DFT results

[WC] Mg3LiHg2 (P4/mmm): unit-cell volume (6 atoms) = 114.6 Å³
[r2SCAN] La12YCo7 (R-3): unit cell volume (hexagonal axes, Z = 3) = 1712 Å³, volume per atom = 28.54 Å³
[rev-vdW-DF2] Pt3NiTe4 (R3m): unit cell volume (hexagonal axes, Z = 3) = 536.3 Å³
[HSE06] Na3AsS4 (I-43m): unit cell volume = 354.2 Å³, number of atoms in the cell = 16
[PET-OMAD-S (machine-learned potential)] CoSn2 (Fm-3m): volume of the unit cell (Z = 4) = 227.1 Å³, volume per atom = 18.92 Å³
[r2SCAN] Zn4S3Se (Cm): volume of the unit cell (16 atoms) = 325.6 Å³
[PET-OMat-S (machine-learned potential)] NiPt2Cu5 (Pmmm): cell volume V (Z = 1) = 102.4 Å³, volume per atom = 12.80 Å³
[EAM (force field)] WMo3 (Pmma): cell volume (8 atoms) = 126.0 Å³